Simulation summary

With r2SCAN, we obtain for the barium platinum silicide Ba2Pt5Si (I4mm) a partial DOS of Ba 5d states at EF per eV and Ba atom of 0.17, a partial DOS of Pt 5d states at EF per eV and Pt atom of 0.26 and a partial DOS of Si 3p states at EF per eV and Si atom of 0.38.